DFT results

r²SCAN+U gives Li2NiTeO6 (Fdd2) a total magnetic moment of 0.00 μB/formula unit.